DFT results

formula & space group & system & theory & remark & result \\
\hline
TiIrPt2 & P4/mmm, #123 & - & GGA-PBEsol & - & minimum optical phonon frequency ω_min at the Γ point (imaginary modes negative) 119.8 cm^-1; basal-plane ρe-ph at 300 K 19.74 μΩ cm; ρc (phonon-limited, 300 K) 14.37 μΩ cm; electron-phonon interaction constant lambda 0.323; electron MFP at 300 K 7.459 nm \\
Rb2AuCl & P4/mmm, #123 & - & BEEF-vdW & - & minimum optical phonon frequency ω_min at the Γ point (imaginary modes negative) 43.71 cm^-1 \\
MgTiF6 & Fm-3m, #225 & - & GGA-PBEsol & - & minimum optical phonon frequency ω_min at the Γ point (imaginary modes negative) 14.86 cm^-1; mean clamped-ion dielectric constant 2.224; n∞ (orientational average) 1.492; ne − no 0.000 \\
Ca2NBr & R-3m & - & GGA-PBEsol & - & minimum optical phonon frequency ω_min at the Γ point (imaginary modes negative) 96.91 cm^-1; isotropic average of the lattice thermal conductivity tensor at 300 K 4.992 W m⁻¹ K⁻¹; κ_lat ⊥ c at 300 K 5.847 W m⁻¹ K⁻¹; c-axis lattice thermal conductivity at 300 K 3.281 W m⁻¹ K⁻¹; Tr(κL)/3 at 300 K with zero isotopic mass variance 5.056 W m⁻¹ K⁻¹ \\
ordered YSc0.5In0.5N2 & Pmmm, #47 & - & vdW-DF3-opt2 & - & minimum optical phonon frequency ω_min at the Γ point (imaginary modes negative) 77.98 cm^-1 \\
Cd4SnTe5 & R3m, #160 & in the unit cell of Cd4ZnTe5 & MACE-MPA-0+D3(BJ) (machine-learned potential) & - & minimum optical phonon frequency ω_min at the Γ point (imaginary modes negative) -32.85 cm^-1 \\
Si4GeSn3 & P2 & +2.4% uniaxial strain along [001] & GFN1-xTB (tight binding) & - & minimum optical phonon frequency ω_min at the Γ point (imaginary modes negative) 32.05 cm^-1 \\
MgAuCuGa & F-43m & - & HSE12s & - & minimum optical phonon frequency ω_min at the Γ point (imaginary modes negative) 80.32 cm^-1 \\
HfS2 & R-3m, #166 & pressurized to 0.5 GPa & HSE06+D3 & - & minimum optical phonon frequency ω_min at the Γ point (imaginary modes negative) 159.7 cm^-1 \\
NiPdAg2O4 & P2/m, #10 & (001) biaxial strain, ε = +1% & PET-MAD-S 1.6 (machine-learned potential) & - & minimum optical phonon frequency ω_min at the Γ point (imaginary modes negative) -94.05 cm^-1 \\
Li2ScGaSe4 & I-4, #82 & - & MACE-MPA-0 (machine-learned potential) & - & minimum optical phonon frequency ω_min at the Γ point (imaginary modes negative) 63.07 cm^-1 \\
Sc2GaN3 & Immm, #71 & - & r²SCAN & - & minimum optical phonon frequency ω_min at the Γ point (imaginary modes negative) 58.67 cm^-1 \\
HgSe & R3m, #160 & - & PET-MAD-S 1.6 (machine-learned potential) & - & minimum optical phonon frequency ω_min at the Γ point (imaginary modes negative) 14.27 cm^-1 \\
MgZrIrCu & F-43m & - & PET-OMat-S (machine-learned potential) & - & minimum optical phonon frequency ω_min at the Γ point (imaginary modes negative) 104.7 cm^-1 \\
B20 PtAl & P213 & - & CHGNet 0.3.0 (machine-learned potential) & - & minimum optical phonon frequency ω_min at the Γ point (imaginary modes negative) 54.75 cm^-1 \\
CaV2PdO8 & P-3, #147 & in the unit cell of BaV2PdO8 & r²SCAN+D3(BJ)-ATM & - & minimum optical phonon frequency ω_min at the Γ point (imaginary modes negative) -114.4 cm^-1; mean clamped-ion dielectric constant 5.337; n∞ (orientational average) 2.310; ne − no -0.228 \\
ordered Sn1.5Si1.5Pb & Amm2, #38 & pressurized to 1 GPa & DFT-LDA & - & minimum optical phonon frequency ω_min at the Γ point (imaginary modes negative) 25.24 cm^-1 \\
chalcopyrite ZnSnSb2 & - & -1% [110] uniaxial strain & SOGGA & - & minimum optical phonon frequency ω_min at the Γ point (imaginary modes negative) 38.71 cm^-1 \\
BaGe2 & P-3m1, #164 & - & r²SCAN & - & minimum optical phonon frequency ω_min at the Γ point (imaginary modes negative) 101.3 cm^-1 \\
Cu2MgSiS3Te & Cm, #8 & - & PET-OMat-S (machine-learned potential) & - & minimum optical phonon frequency ω_min at the Γ point (imaginary modes negative) 62.95 cm^-1 \\
ordered Sc0.8Ga0.2N & Immm, #71 & - & GGA-PBEsol & - & minimum optical phonon frequency ω_min at the Γ point (imaginary modes negative) 91.67 cm^-1 \\
Ca2RhLiN & P4/mmm, #123 & - & PET-OMat-S (machine-learned potential) & - & minimum optical phonon frequency ω_min at the Γ point (imaginary modes negative) 53.68 cm^-1 \\
LiAgGe2 & P-6m2 & - & r²SCAN & - & minimum optical phonon frequency ω_min at the Γ point (imaginary modes negative) -30.41 cm^-1 \\
hexagonal InFeO3 & - & pressurized to 9 GPa & MACE-MPA-0 (machine-learned potential) & not the ground state & minimum optical phonon frequency ω_min at the Γ point (imaginary modes negative) 75.18 cm^-1 \\